LaCmO2Br2 (space group P4mm) by r2SCAN+rVV10 => ΔH_f -3.20 eV per atom
V5Si (space group Cmmm), +2% (001) biaxial strain by rMS-RPBEl => DOS within ~0.2 eV of E_F 0.877 states/eV per atom
NiCoIr5Fe3 (space group Pm) by PBEsol+DMFT => max. long-lived d moment (PM state) 1.275 μ_B, maximum instantaneous local moment of a d shell 2.161 μ_B, mass enhancement m*/m 2.010
CdNaSbS3 (space group C2/c), neutral Cd vacancy defect, at the Cd-rich extreme by r2SCAN => formation energy 2.80 eV
K3Ni3GeTa3O17 (space group P3m1) by r2SCAN => B_0 198 GPa
PtV2 (space group Fmmm), (001) slab, 17.6 Å thick layer by LDA (remark: doubtful: it includes the strain energy of another functional's geometry) => surface energy per unit area 3.62 J/m^2
Ta (space group Pm-3n) by r2SCAN, harmonic => minimum optical phonon frequency at q = 0 (r2SCAN, imaginary given as negative) 18 cm^-1, max. phonon frequency at q = 0 (r2SCAN, without NAC) 229 cm^-1, minimum r2SCAN phonon frequency at cell-doubling zone-boundary points (negative if imaginary) 39 cm^-1, r2SCAN most negative phonon frequency (0 if no imaginary modes) 0 cm^-1, r²SCAN maximum phonon frequency ω_max 229 cm^-1, average phonon frequency ⟨ω⟩ calculated with r2SCAN 123 cm^-1
Mo13Ti3 (space group Amm2) by r2SCAN => minimum Mo–Mo interatomic distance 2.68 angstrom, nearest-neighbour bond length d(Ti–Mo) 2.72 angstrom